We ran MACE-MPA-0 (machine-learned potential) on tetragonal SnSiO$_4$ in P4$_1$22 and found that its unit-cell volume is 541.4 Å³ and its number of formula units Z is 4.
When FeNiAu in Imm2 is calculated with r2SCAN meta-GGA, the unit-cell volume is 80.94 Å³ and the number of atoms in the cell is 6.
We ran HSE06 hybrid DFT on TaAu5 in Cmmm and found that its unit-cell volume (Z = 2) is 210.5 Å³.
We ran DFT-LDA on tetragonal CaZr$_2$Ag$_2$ in I4/mmm and found that its unit-cell volume is 223.1 Å³ and its number of formula units Z is 2.
When Ca2AsPS6 in R3 is calculated with DFT-LDA, the unit-cell volume (hexagonal axes, Z = 3) is 674.9 Å³ and the volume per atom is 22.50 Å³.
We ran DFT (PBEsol) on monoclinic SiSSe in Cc and found that its unit-cell volume is 283.7 Å³, its number of atoms in the cell is 12 and its volume per atom is 23.64 Å³.
We ran TPSS on rhombohedral PbAl$_2$ZrO$_6$ in R32 and found that its unit-cell volume (hexagonal axes, 30 atoms) is 314.7 Å³.
We ran SOGGA on Ti2NbN3 in I4/mmm and found that its unit-cell volume is 116.1 Å³ and its number of atoms in the cell is 12.